DFT results

triclinic SrFe(PO₄)₂ (space group P1̄) / r2SCAN+U shifted to the HSE06 gap / theoretical onset above band gap 0.01 eV / onset of direct absorption at 10 per μm 1.36 eV / direct absorption at 589 nm 3.1 per μm / efficiency of an ideal solar cell 0.5 μm thick by direct absorption 32.1 %
CaTaRh (space group P4/nmm) / r²SCAN / field gradient Vzz (Ca) -1.23 ×10²¹ V/m² / field gradient's asymmetry (Ca) 0.00 / quadrupole coupling size (Ca) 1.21 MHz / highest NQR line (Ca) 0.260 MHz / field gradient Vzz (Ta) 18.9 ×10²¹ V/m² / field gradient's asymmetry (Ta) 0.00
orthorhombic Mg₂HfPd₃ (space group Cmmm) / r²SCAN / colour CIELAB (L*) 76 / colour CIELAB (a*) 4 / colour CIELAB (b*) 12 / colour CIELAB (C*) 12
rhombohedral AsGaCl₆ (space group R3̄) / SevenNet-0 (machine-learned potential) / energy of formation -0.79 eV/atom
orthorhombic LaSn₂S₄ (space group Cmcm) / r2SCAN+rVV10 / interband ε2 (0.5 eV) 6.1 / interband ε2 (0.75 eV) 6.6 / interband ε2 (1 eV) 3.8 / interband ε2 (1.25 eV) 1.9 / interband ε2 (1.5 eV) 1.4 / interband ε2 (2 eV) 4.0
tetragonal BaSrCo₄P₈ (space group P4/mmm), +3% biaxial strain in the (001) plane / LAK / density of states within about 0.4 eV of the Fermi level 0.477 states/eV per atom
orthorhombic Y₂ScPdGa₃Ge₂ (space group Amm2) / r²SCAN / electrons per atom (filled shells, Ga 4s) 1.1 / band centre from the Fermi level (filled shells, Ga 4s) -6.96 eV / electrons per atom (filled shells, Ga 4p) 2.2 / band centre from the Fermi level (filled shells, Ga 4p) -3.70 eV / electrons per atom (filled shells, Ge 4s) 1.3 / band centre from the Fermi level (filled shells, Ge 4s) -9.14 eV
monoclinic Sr₈RhAgAu₂ (space group P2/m) / r²SCAN / elastic constant (C11) 34.9 GPa / elastic constant (C12) 14.5 GPa / elastic constant (C13) 16.6 GPa / elastic constant (C22) 30.0 GPa / elastic constant (C23) 18.4 GPa / elastic constant (C33) 33.1 GPa
rhombohedral ScPd₂Ga₄ (space group R3̄m) / HSE06 / bulk modulus 108 GPa
Hf5Si3 (space group P63/mcm), neutral Si vacancy, Si-rich / r²SCAN / unrelaxed formation energy 4.27 eV
CsCdHSe2 (space group Cmme) / r2SCAN+rVV10 / mean Bader basin volume (Cs) 37.6 Å³ / mean Bader basin volume (Cd) 20.9 Å³ / mean Bader basin volume (H) 4.9 Å³ / mean Bader basin volume (Se) 35.2 Å³
tetragonal TaNi₃AlGa (space group P4mm) / PET-OMat-S (machine-learned potential) (remark: without LO-TO splitting) / top optical phonon 310 cm-1